Computed values

Compound, Space group, Case, Functional, Remark, Result
corundum (Al2O3), -, complex formed by the Al vacancy and a Ca substitutional on Al (V_Al–Ca_Al), hybrid DFT (HSE06), Ca_Al–v_Al can rearrange into a lower defect, trap level E_t − E_v (2-/3-) 2.43 eV; trap depth E_c − E_t (2-/3-) 5.67 eV
YCuOSe, P4/nmm, Mg on Cu's site, hybrid DFT (HSE06), -, trap level E_t − E_v (1+/1-) 2.28 eV; trap depth E_c − E_t (1+/1-) 0.15 eV
Rb2K2OI2, I4/mmm, O vacancy, hybrid DFT (HSE06), further charges may be stable, trap level E_t − E_v (2+/1+) 0.53 eV; trap depth E_c − E_t (2+/1+) 1.91 eV; trap level E_t − E_v (1+/0) 2.07 eV; trap depth E_c − E_t (1+/0) 0.37 eV
Be3Te4Zn, "P-43m, no. 215", Zn antisite on the Te site (Zn_Te), hybrid DFT (HSE06), -, trap level E_t − E_v (1-/2-) 2.52 eV; trap depth E_c − E_t (1-/2-) 0.19 eV
Ca5Sn2As6, Pbam, interstitial H, DD-RSH-CAM, further charges may be stable, trap level E_t − E_v (1+/1-) 0.82 eV; trap depth E_c − E_t (1+/1-) 0.02 eV
clinopyroxene CaMgO6Si2, -, Al substitutional on Mg (Al_Mg), hybrid DFT (HSE06), -, trap level E_t − E_v (1+/1-) 5.95 eV; trap depth E_c − E_t (1+/1-) 1.06 eV
AsCdInS, "R3m, no. 160", C substitutional on As (C_As), hybrid DFT (HSE06), -, trap level E_t − E_v (0/1-) 0.04 eV; trap depth E_c − E_t (0/1-) 0.88 eV
clinopyroxene MgGeO3, C2/c, Sb on Ge's site, hybrid DFT (HSE06), -, trap level E_t − E_v (1+/0) 3.19 eV; trap depth E_c − E_t (1+/0) 1.40 eV; trap level E_t − E_v (0/1-) 3.58 eV; trap depth E_c − E_t (0/1-) 1.01 eV
BO12S3Y, "C2/c, no. 15", H interstitial (H_i), hybrid DFT (HSE06), -, trap level E_t − E_v (1+/1-) 4.38 eV; trap depth E_c − E_t (1+/1-) 3.18 eV
GaInO4Zn, "P2/m, no. 10", "complex formed by a N substitutional on O and a Mg substitutional on Zn (N_O–Mg_Zn), compositionally ordered alloy", DFT (r2SCAN), -, trap level E_t − E_v (0/1-) 1.19 eV
melt-quenched amorphous Zr33.33O66.67, -, "interstitial O (O_i), average over sites", DFT (r2SCAN), the same calculation in HSE06 failed its lab check; a learned potential made the glass, trap level E_t − E_v (1+/0) 0.48 eV; trap level E_t − E_v (0/1-) 1.43 eV; trap level E_t − E_v (1-/2-) 0.73 eV; trap level E_t − E_v (0/2-) 1.08 eV